Computed values

HSE06+D3 run on LaHgI5 (C2/m) finished: conventional cell volume = 1013 Å³, number of formula units Z = 4
r2SCAN meta-GGA run on Y2HfRh5Ga2 (P4/mbm) finished: conventional cell volume (20 atoms) = 343.0 Å³
r2SCAN+D3(BJ)-ATM run on LuAlSi2O7 (C2) finished: conventional cell volume (Z = 2) = 235.5 Å³, volume per atom = 10.70 Å³
MACE-MPA-0 (a learned potential that was trained on PBE), at its own relaxed structure and not DFT's run on 1T-SnSe2 (P-3m1) finished: conventional cell volume (3 atoms) = 85.89 Å³, volume per atom = 28.63 Å³